{"formula": "Co2(OH)3Cl", "sg": "R-3m", "xc": "DFT (r2SCAN)", "cell volume V (hexagonal axes, Z = 6) [Å³]": 580.0}
{"formula": "Nb2B", "sg": "I4/mcm", "xc": "DFT (r2SCAN)", "cell volume V [Å³]": 164.9, "number of formula units Z": 4, "volume per atom [Å³]": 13.74}
{"formula": "LaRh2Pt3", "sg": "Cmmm", "xc": "DFT-PBEsol", "cell volume V (Z = 2) [Å³]": 212.7, "volume per atom [Å³]": 17.72}
{"formula": "Pd3Se4", "sg": "Fd-3m", "xc": "DFT (r2SCAN)", "cell volume V [Å³]": 1173, "number of formula units Z": 8}
{"formula": "alpha-GeTe", "sg": "R3m", "xc": "DFT-PBEsol", "cell volume V (hexagonal axes) [Å³]": 156.2, "number of atoms in the cell": 6}
{"formula": "Ru5Rh", "sg": "Cm", "xc": "DFT-PBEsol", "cell volume V [Å³]": 160.1, "number of atoms in the cell": 12, "volume per atom [Å³]": 13.34}
{"formula": "Nb4NiPdS8", "sg": "P-1", "xc": "PET-OMat-S (machine-learned potential)", "cell volume V (14 atoms) [Å³]": 240.7}
{"formula": "Ba2AgZn3", "sg": "Cm", "xc": "DFT (r2SCAN)", "cell volume V (Z = 2) [Å³]": 316.4}
{"formula": "La3Ta2N6", "sg": "I4/mmm", "xc": "DFT (r2SCAN)", "cell volume V [Å³]": 334.3, "number of formula units Z": 2}
{"formula": "A15 Ta3Au", "xc": "DFT-PBE", "cell volume V [Å³]": 143.8, "number of formula units Z": 2, "volume per atom [Å³]": 17.97}
{"formula": "SrMn2O4", "sg": "Cmmm", "xc": "DFT (r2SCAN)", "cell volume V [Å³]": 170.8, "number of atoms in the cell": 14, "volume per atom [Å³]": 12.20}
{"formula": "Nb8Fe", "sg": "Fmmm", "xc": "DFT (r2SCAN)", "cell volume V (Z = 4) [Å³]": 615.6, "volume per atom [Å³]": 17.10}
{"formula": "Nb3BC3", "sg": "Imm2", "xc": "DFT-PBEsol", "cell volume V (14 atoms) [Å³]": 145.1, "volume per atom [Å³]": 10.36}
{"formula": "Cs6MgCl8", "sg": "Fm-3m", "xc": "r2SCAN+rVV10", "cell volume V (60 atoms) [Å³]": 2456}
{"formula": "Ca2Zr3O8", "sg": "R-3m", "xc": "DFT (r2SCAN)", "cell volume V (hexagonal axes) [Å³]": 561.6, "number of formula units Z": 3}
{"formula": "epsilon-Hf3N2", "xc": "r2SCAN+SOC", "cell volume V (hexagonal axes, Z = 3) [Å³]": 207.5, "volume per atom [Å³]": 13.83}
{"formula": "AlCl3", "sg": "R-3c", "xc": "PET-OMat-S (machine-learned potential)", "cell volume V (hexagonal axes, Z = 6) [Å³]": 506.8}
{"formula": "Sc3ZnC", "sg": "Pm-3m", "xc": "DFT (r2SCAN)", "cell volume V (Z = 1) [Å³]": 90.70}
{"formula": "Mn2CoGe", "sg": "F-43m", "xc": "rSCAN", "cell volume V [Å³]": 209.8, "number of formula units Z": 4, "volume per atom [Å³]": 13.12}
{"formula": "Ag2GaVTe4", "sg": "I-4", "xc": "SevenNet-0 (machine-learned potential)", "cell volume V (Z = 2) [Å³]": 501.5, "volume per atom [Å³]": 31.34}
{"formula": "CrMoCl6", "sg": "R-3", "xc": "DFT-PBE", "cell volume V (hexagonal axes) [Å³]": 535.4, "number of atoms in the cell": 24}
{"formula": "InB5As6", "sg": "Amm2", "xc": "DFT (LDA)", "cell volume V [Å³]": 457.2, "number of formula units Z": 2}
{"formula": "cubic ScN", "xc": "DFT-PBEsol", "cell volume V (Z = 4) [Å³]": 89.05}
{"formula": "NbAs", "sg": "R3m", "xc": "OFR2", "cell volume V (hexagonal axes) [Å³]": 210.8, "number of atoms in the cell": 12}